First-principles data

Formula	Space group	Theory	Result
TiGeSe<sub>4</sub>O<sub>12</sub>	P-1	r2SCAN	cell volume 271.6 Å³; number of formula units Z 1
MgSn<sub>5</sub>Se<sub>6</sub>	C2/m	r2SCAN	volume of the conventional unit cell (Z = 2) 636.3 Å³
1T-hafnium diselenide	P-3m1	PBE+rVV10L	cell volume 76.19 Å³; number of formula units Z 1
Ba<sub>2</sub>CdCl<sub>2</sub>F<sub>4</sub>	Ccce	r2SCAN+rVV10	unit cell volume (Z = 4) 706.0 Å³
Bi<sub>6</sub>SbAs<sub>3</sub>Se<sub>4</sub>	P1	PBEsol	cell volume (Z = 1) 404.0 Å³; volume per atom 28.86 Å³
LiYS2	I41/amd	r2SCAN	conventional cell volume (16 atoms) 329.8 Å³; volume per atom 20.61 Å³
TlInSn<sub>2</sub>Bi<sub>2</sub>	Pc	PBEsol	volume of the conventional unit cell (Z = 2) 340.0 Å³
PtSbTe	P2<sub>1</sub>3	r2SCAN+rVV10	unit cell volume (12 atoms) 283.9 Å³
Rh<sub>4</sub>NiPtAl<sub>6</sub>	C2/m	SOGGA11	unit cell volume 325.5 Å³; number of formula units Z 2; volume per atom 13.56 Å³
RbCsAu<sub>4</sub>P<sub>2</sub>	I-4m2	r2SCAN+D3(BJ)-ATM	unit-cell volume 514.3 Å³; number of formula units Z 2; volume per atom 32.14 Å³
Hf<sub>5</sub>As<sub>5</sub>O<sub>2</sub>	C2/m	AM05	unit cell volume 403.7 Å³; number of formula units Z 2; volume per atom 16.82 Å³
K<sub>6</sub>AuO<sub>2</sub>I	Fm-3m	r2SCAN+rVV10	cell volume V (40 atoms) 1136 Å³
rutile-type zirconium dioxide	-	PET-OMat-S (machine-learned potential)	cell volume V 78.50 Å³; number of formula units Z 2
Ti3TaO	Pm-3m	vdW-DF-cx	conventional cell volume 70.97 Å³; number of atoms in the cell 5
PtSc<sub>2</sub>O<sub>4</sub>	I4/mmm	r2SCAN	cell volume V 163.1 Å³; number of formula units Z 2; volume per atom 11.65 Å³
ZnTe (zinc telluride)	P6<sub>3</sub>/mmc	PET-OMat-S (machine-learned potential)	conventional cell volume 96.81 Å³; number of formula units Z 2